Simulation summary

at 0 K, r2SCAN gives SiTe2 (silicon ditelluride) [I-42d] a largest clamped electro-optic coefficient of 6.33 pm/V, a maximum clamped electro-optic figure of merit n³r of 133.2 pm/V and a largest clamped electro-optic figure of merit n³r/ε with ε along the field of 14.14 pm/V.